According to DFT-r2SCAN, the (100) surface plane of YFe4Ge2 in P42/mnm, tetragonal (film thickness 10.7 Å) has a net magnetic moment of 1.18 μB/atom.

At the DFT-r2SCAN level, Fe3Co4Al in P4/mmm, tetragonal shows a net magnetic moment of 1.87 μB/atom.

At the r2SCAN+U level, Ba3Fe2ScO8 in P2/c, monoclinic shows a net magnetic moment of 0.64 μB/atom.

At the DFT-HSE06 level, CoPtPd2 in I-4m2, tetragonal shows a net magnetic moment of 0.82 μB/atom.